First-principles data

| Compound | Symmetry | Case | Theory | Remark | Result |
|---|---|---|---|---|---|
| diamond cubic Si | Fd-3m | Ga on Si's site next to interstitial Fe | r2SCAN meta-GGA | - | binding energy (Ga_{Si}′ + Fe_{i}^• → (Ga_{Si}–Fe_{i})^×, energy cost of separating the pair) 0.57 eV |
| monoclinic Ga2O3 | - | nitrogen–vacancy complex (N_{O}–V_{O}) | r2SCAN meta-GGA | - | binding energy (N_{O}^• + V_{O}^•• → (N_{O}–V_{O})^•••, energy cost of separating the pair) -0.44 eV; binding energy (N_{O}^× + V_{O}^•• → (N_{O}–V_{O})^••, energy cost of separating the pair) 0.12 eV; binding energy (N_{O}′ + V_{O}^•• → (N_{O}–V_{O})^•, energy cost of separating the pair) 1.17 eV; binding energy (N_{O}′ + V_{O}^× → (N_{O}–V_{O})′, energy cost of separating the pair) 0.27 eV |
| 4H-CSi | - | boron–scandium complex (B_{Si}–Sc_{Si}) | HSE06 hybrid DFT | - | binding energy (B_{Si}^× + Sc_{Si}^× → (B_{Si}–Sc_{Si})^×, energy cost of separating the pair) 1.14 eV; binding energy (B_{Si}′ + Sc_{Si}^× → (B_{Si}–Sc_{Si})′, energy cost of separating the pair) 0.62 eV; binding energy (B_{Si}′ + Sc_{Si}′ → (B_{Si}–Sc_{Si})′′, energy cost of separating the pair) -0.38 eV |
| GaN | - | scandium–hydrogen complex (Sc_{Ga}–H_{i}) | HSE06 hybrid DFT | - | binding energy (Sc_{Ga}^× + H_{i}^• → (Sc_{Ga}–H_{i})^•, energy cost of separating the pair) 0.47 eV; binding energy (Sc_{Ga}^× + H_{i}′ → (Sc_{Ga}–H_{i})′, energy cost of separating the pair) 0.62 eV |
| hexagonal La2O3 | P-3m1, #164 | germanium–hydrogen complex (Ge_{La}–H_{i}) | HSE06 hybrid DFT | the host may rearrange around Ge_La–H_i(-2) | binding energy (Ge_{La}′ + H_{i}′ → (Ge_{La}–H_{i})′′, energy cost of separating the pair) 0.23 eV |
| zinc-blende GeSi | - | phosphorus–hydrogen complex (P_{Si}–H_{i}), ordered alloy | r2SCAN meta-GGA | P_Si(+1) can rearrange into a lower defect | binding energy (P_{Si}^• + H_{i}′ → (P_{Si}–H_{i})^×, energy cost of separating the pair) 0.44 eV |
| α-Al2O3 | R-3c, #167 | yttrium–zinc complex (Y_{Al}–Zn_{Al}) | r2SCAN meta-GGA | - | binding energy (Y_{Al}^• + Zn_{Al}^• → (Y_{Al}–Zn_{Al})^••, energy cost of separating the pair) -0.19 eV; binding energy (Y_{Al}^× + Zn_{Al}^• → (Y_{Al}–Zn_{Al})^•, energy cost of separating the pair) 0.10 eV; binding energy (Y_{Al}^× + Zn_{Al}^× → (Y_{Al}–Zn_{Al})^×, energy cost of separating the pair) 0.12 eV; binding energy (Y_{Al}^× + Zn_{Al}′ → (Y_{Al}–Zn_{Al})′, energy cost of separating the pair) 0.08 eV |
| monoclinic HfO2 | - | nitrogen–lithium complex (N_{O}–Li_{i}) | r2SCAN meta-GGA | some electrons of N_O–Li_i(-2) may be the host's own; some electrons of Li_i(-1) may be the host's own | binding energy (N_{O}′ + Li_{i}′ → (N_{O}–Li_{i})′′, energy cost of separating the pair) -0.05 eV |
| AlN | - | silicon–nitrogen complex (Si_{Al}–N_{i}) | HSE06 hybrid DFT | - | binding energy (Fermi energy at the valence band edge, energy cost of separating the pair) -1.26 eV; binding energy (Fermi energy at mid-gap, energy cost of separating the pair) 1.24 eV; binding energy (neutral defects, energy cost of separating the pair) 4.13 eV |
| AsGa | - | indium–zinc complex (In_{Ga}–Zn_{Ga}) | r2SCAN meta-GGA | - | binding energy (In_{Ga}^× + Zn_{Ga}′ → (In_{Ga}–Zn_{Ga})′, energy cost of separating the pair) 0.00 eV |
| β-N4Si3 | - | carbon–titanium complex (C_{Si}–Ti_{Si}) | HSE06 hybrid DFT | some electrons of C_Si–Ti_Si(-4) may be the host's own; C_Si–Ti_Si(-4) may not be converged | binding energy (C_{Si}′′ + Ti_{Si}′′ → (C_{Si}–Ti_{Si})′′′′, energy cost of separating the pair) -0.14 eV |
| alpha-quartz O2Si | - | aluminum–fluorine complex (Al_{Si}–F_{i}) | r2SCAN meta-GGA | Al_Si–F_i(0) can rearrange into a lower defect; Al_Si–F_i can rearrange into a lower defect; F_i can rearrange into a lower defect | binding energy (Al_{Si}^× + F_{i}^× → (Al_{Si}–F_{i})^×, energy cost of separating the pair) 0.95 eV |